- KBi2Cl8 (Cmmm): r²SCAN+rVV10 wavelength of the dip in R(λ) 650 nm, dip reflectivity R_dip 10 %
- ScMgMo (P4/nmm): r2SCAN wavelength of the dip in R(λ) 580 nm, dip reflectivity R_dip 56 %
- TaIrPd (Cmcm): r2SCAN wavelength of the dip in R(λ) 440 nm, dip reflectivity R_dip 51 %
- LaMo2Ge2C (P4/mmm): r2SCAN wavelength of the dip in R(λ) 480 nm, dip reflectivity R_dip 41 %